Computed values

SrS3 (Aea2) / PBEsol+D3(BJ) / unit cell volume (16 atoms) 364.6 Å³
Si7C (No. 38) / MACE-MPA-0 (machine-learned potential) / unit cell volume 283.3 Å³ / number of formula units Z 2
CsCl-type AgLa (No. 221) / WC / unit cell volume 53.08 Å³ / number of formula units Z 1 / volume per atom 26.54 Å³
CrMoO3 (No. 148) / DFT-HSE06 / volume of the conventional unit cell (hexagonal axes, Z = 6) 311.1 Å³
Ca2Ni7ZnB2 (R-3m) / DFT-r2SCAN / unit cell volume (hexagonal axes) 453.2 Å³ / number of formula units Z 3 / volume per atom 12.59 Å³
NiAg7 (Cmmm) / PET-OMat-S (machine-learned potential) / unit cell volume (16 atoms) 270.1 Å³ / volume per atom 16.88 Å³
Sc4Fe2AlSi3 (No. 8) / DFT-r2SCAN / cell volume V 340.2 Å³ / number of formula units Z 2
ideal β-cristobalite GeO2 (Fd-3m) / DFT-r2SCAN / conventional cell volume 510.8 Å³ / number of atoms in the cell 24
RuCu2Al4 (No. 139) / DFT-r2SCAN / unit cell volume (14 atoms) 202.3 Å³
LaLuSi2 (No. 38) / r²SCAN+D3(BJ) / volume of the conventional unit cell (8 atoms) 181.4 Å³
Pt7Pd (Fm-3m) / GFN1-xTB (tight binding) / conventional cell volume (32 atoms) 547.6 Å³
Ge2PbC3 (P3m1) / DFT-PBEsol / volume of the unit cell (6 atoms) 85.64 Å³ / volume per atom 14.27 Å³
Ti5S8 (No. 164) / DFT-r2SCAN / cell volume V (Z = 1) 237.8 Å³
Ag8Cd16Al8TeS31 (No. 8) / r²SCANh / volume of the conventional unit cell 3004 Å³ / number of formula units Z 2
Al2IrO5 (Cmcm) / DFT-r2SCAN / conventional cell volume 338.6 Å³ / number of formula units Z 4 / volume per atom 10.58 Å³
Hf5N5O2 (C2/m) / vdW-DF2 / cell volume (Z = 2) 297.1 Å³ / volume per atom 12.38 Å³